Simulation summary

r²SCAN run on orthorhombic Ga3Pd2Ba (Cmcm) finished: Drude plasma frequency = 3.50 eV, vF,rms = 4.60 ×10⁵ m/s, ρλ = 20.0 ×10⁻¹⁶ Ω m², lowest free-carrier plasma energy = 3.39 eV, largest principal plasma frequency = 3.59 eV, ρ0λ along the best axis = 15.5 ×10⁻¹⁶ Ω m²
r²SCAN+rVV10 run on rhombohedral EuLaTe2 (R-3m) finished: Drude plasma frequency = 3.44 eV, vF,rms = 5.64 ×10⁵ m/s, ρλ = 24.2 ×10⁻¹⁶ Ω m², lowest free-carrier plasma energy = 3.15 eV, largest principal plasma frequency = 3.58 eV, ρ0λ along the best axis = 22.8 ×10⁻¹⁶ Ω m²
r²SCAN+rVV10 run on orthorhombic IrCa3 (Cmcm) finished: Drude plasma frequency = 3.15 eV, vF,rms = 4.41 ×10⁵ m/s, ρλ = 22.6 ×10⁻¹⁶ Ω m², lowest free-carrier plasma energy = 2.93 eV, largest principal plasma frequency = 3.52 eV, ρ0λ along the best axis = 18.0 ×10⁻¹⁶ Ω m²
r²SCAN run on hexagonal Al3PdHf3Si2 (P-62m) finished: Drude plasma frequency = 3.08 eV, vF,rms = 3.14 ×10⁵ m/s, ρλ = 19.1 ×10⁻¹⁶ Ω m², lowest free-carrier plasma energy = 2.63 eV, largest principal plasma frequency = 3.28 eV, ρ0λ along the best axis = 18.6 ×10⁻¹⁶ Ω m²
r²SCAN run on orthorhombic Ga3CuY2 (Pmm2) finished: Drude plasma frequency = 4.78 eV, vF,rms = 5.82 ×10⁵ m/s, ρλ = 13.2 ×10⁻¹⁶ Ω m², lowest free-carrier plasma energy = 3.94 eV, largest principal plasma frequency = 6.05 eV, ρ0λ along the best axis = 8.00 ×10⁻¹⁶ Ω m²
r²SCAN run on orthorhombic In5AgSc2 (Pbam) finished: Drude plasma frequency = 4.19 eV, vF,rms = 6.36 ×10⁵ m/s, ρλ = 19.4 ×10⁻¹⁶ Ω m², lowest free-carrier plasma energy = 4.11 eV, largest principal plasma frequency = 4.31 eV, ρ0λ along the best axis = 18.1 ×10⁻¹⁶ Ω m²
r²SCAN run on SrRh2SnP (P4/nmm) finished: Drude plasma frequency = 3.66 eV, vF,rms = 3.94 ×10⁵ m/s, ρλ = 15.5 ×10⁻¹⁶ Ω m², lowest free-carrier plasma energy = 2.96 eV, largest principal plasma frequency = 3.96 eV, ρ0λ along the best axis = 12.7 ×10⁻¹⁶ Ω m²
r²SCAN run on hexagonal Pt3SrGe2 (P63/mmc) finished: Drude plasma frequency = 5.86 eV, vF,rms = 8.49 ×10⁵ m/s, ρλ = 13.4 ×10⁻¹⁶ Ω m², lowest free-carrier plasma energy = 1.55 eV, largest principal plasma frequency = 7.10 eV, ρ0λ along the best axis = 9.30 ×10⁻¹⁶ Ω m²
r²SCAN+U+rVV10 run on trigonal MnCaNaBr6 (P312) finished: Drude plasma frequency = 0.91 eV, vF,rms = 1.09 ×10⁵ m/s, ρλ = 69.5 ×10⁻¹⁶ Ω m², lowest free-carrier plasma energy = 0.85 eV, largest principal plasma frequency = 1.02 eV, ρ0λ along the best axis = 55.7 ×10⁻¹⁶ Ω m²
r²SCAN run on orthorhombic Ga3Ag5La2 (Ibam) finished: Drude plasma frequency = 3.24 eV, vF,rms = 3.70 ×10⁵ m/s, ρλ = 19.2 ×10⁻¹⁶ Ω m², lowest free-carrier plasma energy = 3.05 eV, largest principal plasma frequency = 3.57 eV, ρ0λ along the best axis = 15.7 ×10⁻¹⁶ Ω m²
r²SCAN run on orthorhombic Zr3N (Cmme) finished: Drude plasma frequency = 2.33 eV, vF,rms = 2.63 ×10⁵ m/s, ρλ = 26.2 ×10⁻¹⁶ Ω m², lowest free-carrier plasma energy = 2.16 eV, largest principal plasma frequency = 2.60 eV, ρ0λ along the best axis = 21.8 ×10⁻¹⁶ Ω m²
r²SCAN run on Nb7Au (P4/mmm) finished: Drude plasma frequency = 5.27 eV, vF,rms = 4.74 ×10⁵ m/s, ρλ = 9.26 ×10⁻¹⁶ Ω m², lowest free-carrier plasma energy = 5.18 eV, largest principal plasma frequency = 5.46 eV, ρ0λ along the best axis = 8.37 ×10⁻¹⁶ Ω m²
r²SCAN run on monoclinic NiMnSi (P21/m) finished: Drude plasma frequency = 2.62 eV, vF,rms = 3.52 ×10⁵ m/s, ρλ = 28.5 ×10⁻¹⁶ Ω m², lowest free-carrier plasma energy = 2.56 eV, largest principal plasma frequency = 2.67 eV, ρ0λ along the best axis = 25.4 ×10⁻¹⁶ Ω m²
r²SCAN run on cubic Ir4CaSr (F-43m) finished: Drude plasma frequency = 3.66 eV, vF,rms = 4.01 ×10⁵ m/s, ρλ = 16.6 ×10⁻¹⁶ Ω m², current spin polarisation P = 30 %
r²SCAN run on trigonal PtRh2Ba6 (P-31m) finished: Drude plasma frequency = 2.11 eV, vF,rms = 3.68 ×10⁵ m/s, ρλ = 42.7 ×10⁻¹⁶ Ω m², lowest free-carrier plasma energy = 1.93 eV, largest principal plasma frequency = 2.44 eV, ρ0λ along the best axis = 32.2 ×10⁻¹⁶ Ω m²
r²SCAN run on Mg2AgIn (P4/mmm) finished: Drude plasma frequency = 7.92 eV, vF,rms = 12.6 ×10⁵ m/s, ρλ = 10.1 ×10⁻¹⁶ Ω m², lowest free-carrier plasma energy = 7.55 eV, largest principal plasma frequency = 8.62 eV, ρ0λ along the best axis = 8.73 ×10⁻¹⁶ Ω m²
r²SCAN run on monoclinic AlPt2Y2 (C2/c) finished: Drude plasma frequency = 3.13 eV, vF,rms = 3.42 ×10⁵ m/s, ρλ = 18.8 ×10⁻¹⁶ Ω m², lowest free-carrier plasma energy = 2.51 eV, largest principal plasma frequency = 3.72 eV, ρ0λ along the best axis = 14.3 ×10⁻¹⁶ Ω m²
r²SCAN run on tetragonal Zn8Cu4Hf (I4/mmm) finished: Drude plasma frequency = 4.68 eV, vF,rms = 5.86 ×10⁵ m/s, ρλ = 14.1 ×10⁻¹⁶ Ω m², lowest free-carrier plasma energy = 4.46 eV, largest principal plasma frequency = 5.07 eV, ρ0λ along the best axis = 12.6 ×10⁻¹⁶ Ω m²
r²SCAN run on Sc3In2Al (P4/mmm) finished: Drude plasma frequency = 3.40 eV, vF,rms = 4.12 ×10⁵ m/s, ρλ = 19.2 ×10⁻¹⁶ Ω m², lowest free-carrier plasma energy = 2.70 eV, largest principal plasma frequency = 3.71 eV, ρ0λ along the best axis = 16.3 ×10⁻¹⁶ Ω m²
r²SCAN run on tetragonal CuPtZr (I4mm) finished: Drude plasma frequency = 4.34 eV, vF,rms = 5.61 ×10⁵ m/s, ρλ = 15.3 ×10⁻¹⁶ Ω m², lowest free-carrier plasma energy = 4.12 eV, largest principal plasma frequency = 4.45 eV, ρ0λ along the best axis = 14.7 ×10⁻¹⁶ Ω m²
r²SCAN run on hexagonal Cu2MgCe (P63/mmc) finished: Drude plasma frequency = 3.31 eV, ρλ = 14.1 ×10⁻¹⁶ Ω m², lowest free-carrier plasma energy = 2.57 eV, largest principal plasma frequency = 3.63 eV, ρ0λ along the best axis = 12.0 ×10⁻¹⁶ Ω m², resistivity–mean free path product along the worst axis = 21.8 ×10⁻¹⁶ Ω m²
r²SCAN run on tetragonal Zn2Co4Mn2C (I4/mmm) finished: Drude plasma frequency = 3.52 eV, vF,rms = 3.26 ×10⁵ m/s, ρλ = 15.1 ×10⁻¹⁶ Ω m², lowest free-carrier plasma energy = 3.13 eV, largest principal plasma frequency = 3.69 eV, ρ0λ along the best axis = 14.2 ×10⁻¹⁶ Ω m²
r²SCAN run on tetragonal Pd15HfY4 (P4/mmm) finished: Drude plasma frequency = 3.99 eV, vF,rms = 6.28 ×10⁵ m/s, ρλ = 20.9 ×10⁻¹⁶ Ω m², lowest free-carrier plasma energy = 3.93 eV, largest principal plasma frequency = 4.02 eV, ρ0λ along the best axis = 19.5 ×10⁻¹⁶ Ω m²
r²SCAN run on hexagonal PdYAs (P-62m) finished: Drude plasma frequency = 1.29 eV, vF,rms = 3.58 ×10⁵ m/s, ρλ = 114 ×10⁻¹⁶ Ω m², lowest free-carrier plasma energy = 1.00 eV, largest principal plasma frequency = 1.73 eV, ρ0λ along the best axis = 67.7 ×10⁻¹⁶ Ω m²
r²SCAN run on tetragonal Ag3Ca5 (I4/mcm) finished: Drude plasma frequency = 3.18 eV, vF,rms = 4.25 ×10⁵ m/s, ρλ = 22.1 ×10⁻¹⁶ Ω m², lowest free-carrier plasma energy = 3.05 eV, largest principal plasma frequency = 3.25 eV, ρ0λ along the best axis = 21.0 ×10⁻¹⁶ Ω m²
r²SCAN run on monoclinic IrY3Si3 (C2/m) finished: Drude plasma frequency = 2.13 eV, vF,rms = 2.69 ×10⁵ m/s, ρλ = 31.0 ×10⁻¹⁶ Ω m², lowest free-carrier plasma energy = 1.89 eV, largest principal plasma frequency = 2.41 eV, ρ0λ along the best axis = 24.2 ×10⁻¹⁶ Ω m²
r²SCAN run on cubic Rh4Pd3CaO12 (Im-3) finished: Drude plasma frequency = 1.51 eV, vF,rms = 1.31 ×10⁵ m/s, ρλ = 31.9 ×10⁻¹⁶ Ω m², current spin polarisation P = -61 %
r²SCAN run on hexagonal SnAgCu6 (P-6m2) finished: Drude plasma frequency = 6.29 eV, vF,rms = 8.66 ×10⁵ m/s, ρλ = 11.8 ×10⁻¹⁶ Ω m², lowest free-carrier plasma energy = 5.56 eV, largest principal plasma frequency = 7.53 eV, ρ0λ along the best axis = 8.34 ×10⁻¹⁶ Ω m²
r²SCAN run on tetragonal Sn3Pd4CaBa2 (P-4m2) finished: Drude plasma frequency = 3.16 eV, vF,rms = 3.99 ×10⁵ m/s, ρλ = 21.4 ×10⁻¹⁶ Ω m², lowest free-carrier plasma energy = 2.20 eV, largest principal plasma frequency = 3.55 eV, ρ0λ along the best axis = 17.5 ×10⁻¹⁶ Ω m²
r²SCAN run on Tl2Mn2TiS6 (C2/m) finished: Drude plasma frequency = 1.77 eV, vF,rms = 2.44 ×10⁵ m/s, ρλ = 41.8 ×10⁻¹⁶ Ω m², lowest free-carrier plasma energy = 1.26 eV, largest principal plasma frequency = 2.30 eV, ρ0λ along the best axis = 27.5 ×10⁻¹⁶ Ω m²
r²SCAN run on rhombohedral Sn2V3Ta3 (R32) finished: Drude plasma frequency = 1.89 eV, vF,rms = 1.53 ×10⁵ m/s, ρλ = 24.0 ×10⁻¹⁶ Ω m², lowest free-carrier plasma energy = 1.87 eV, largest principal plasma frequency = 1.94 eV, ρ0λ along the best axis = 22.9 ×10⁻¹⁶ Ω m²
r²SCAN run on tetragonal Al2CuPd (P4/mmm) finished: Drude plasma frequency = 6.79 eV, vF,rms = 11.0 ×10⁵ m/s, ρλ = 11.9 ×10⁻¹⁶ Ω m², lowest free-carrier plasma energy = 6.14 eV, largest principal plasma frequency = 7.10 eV, ρ0λ along the best axis = 11.1 ×10⁻¹⁶ Ω m²